According to r²SCAN, HfS2 (P-3m1) has a ρ_calc of 5.70 g/cm3, a decomposition energy (negative if stable) of -96 meV atom⁻¹ and a cohesive energy of 5.89 eV/atom. As measured, it has a density of 6 g/cm³ (hexagonal).
At the r²SCAN level, CrCl (I4/mmm, No. 139) shows a ρ_calc of 3.64 g/cm3, a decomposition energy (negative if stable) of 543 meV atom⁻¹ and a cohesive energy of 2.90 eV/atom.